We ran PBEsol on intermetallic PtCuAl2 (space group Cmme, orthorhombic) and found that its unit cell volume is 218.7 Å³, its number of atoms in the cell is 16 and its volume per atom is 13.67 Å³. When ThCr2Si2-type LaNi2As2 is calculated with r²SCAN, the unit cell volume is 172.2 Å³ and the number of formula units Z is 2. When intermetallic VPd2Ag (space group P4/mmm, tetragonal) is calculated with mBEEF, the unit cell volume is 59.49 Å³ and the number of atoms in the cell is 4. We ran r2SCAN+D3(BJ)-ATM on Bi2LuO4F (space group C2/m) and found that its unit cell volume (16 atoms) is 227.9 Å³. We ran r²SCAN on AgBr (space group Cmmm) and found that its unit cell volume is 288.7 Å³ and its number of atoms in the cell is 12. When intermetallic ZrZn3 (space group P6_3/mmc, hexagonal) is calculated with r²SCAN, the unit cell volume is 128.1 Å³ and the number of formula units Z is 2. When TaW2Mo (space group F-43m) is calculated with PBEsol, the unit cell volume (16 atoms) is 255.8 Å³. When zinc indium tin arsenide (ZnIn2SnAs4) (space group I-42m, tetragonal) is calculated with LDA, the unit cell volume (16 atoms) is 410.9 Å³ and the volume per atom is 25.68 Å³. When Cu3Ga3Si5P8S4 (space group I-4, tetragonal) is calculated with HSE06, the unit cell volume is 867.6 Å³ and the number of formula units Z is 2. We ran PET-OMat-S (machine-learned potential) on molybdenum cobalt nickel silicide (MoCoNi2Si5) (space group I-4m2, tetragonal) and found that its unit cell volume is 244.3 Å³, its number of formula units Z is 2 and its volume per atom is 13.57 Å³. When TiNb2C3 (space group P-3m1) is calculated with r²SCAN, the unit cell volume is 65.40 Å³ and the number of formula units Z is 1. We ran rigid-ion Morse (force field) on rhombohedral barium metatitanate (space group R3m, rhombohedral) (remark: doubtful) and found that its unit cell volume (hexagonal axes) is 192.3 Å³ and its number of atoms in the cell is 15. We ran r²SCAN on Na2Zn3(SeO3)4 (space group C2/c, monoclinic) and found that its unit cell volume is 1189 Å³ and its number of formula units Z is 4. We ran r²SCAN on CoSn3 (space group Cmce) and found that its unit cell volume (32 atoms) is 676.2 Å³. We ran LDA on titanium tin platinum sulfide (TiSnPtS6) (space group R3, rhombohedral) and found that its unit cell volume (hexagonal axes) is 524.3 Å³ and its number of formula units Z is 3. When ruthenium nickel germanide (RuNiGe2) (space group P4/mmm, tetragonal) is calculated with PBE, the unit cell volume is 54.15 Å³ and the number of atoms in the cell is 4. We ran PBE on β-strontium disilicide and found that its unit cell volume is 275.6 Å³, its number of atoms in the cell is 12 and its volume per atom is 22.97 Å³. When rhenium technetium iodide (Re2TcI9) (space group P2_1/m, monoclinic) is calculated with r2SCAN+rVV10, the unit cell volume (Z = 2) is 874.8 Å³. We ran LDA on beta-chromium heminitride and found that its unit cell volume (Z = 3) is 82.71 Å³ and its volume per atom is 9.190 Å³. We ran PET-OMAD-S (machine-learned potential) on Ta2RuCN2 (space group Pm, monoclinic) and found that its unit cell volume (Z = 1) is 67.41 Å³. When intermetallic NbRu2Al (space group P4/mmm, tetragonal) is calculated with PET-OMAD-S (machine-learned potential), the unit cell volume is 57.40 Å³ and the number of atoms in the cell is 4. When 6H-BaOsO3 is calculated with r²SCAN, the unit cell volume is 403.2 Å³, the number of atoms in the cell is 30 and the volume per atom is 13.44 Å³. When Na6Si3OS8 (space group P2_1/c, monoclinic) is calculated with BLYP, the unit cell volume is 1736 Å³ and the number of formula units Z is 4. We ran LDA on yttrium scandium indium nitride (YSc2InN) (space group P4/mmm, tetragonal) and found that its unit cell volume (5 atoms) is 90.78 Å³.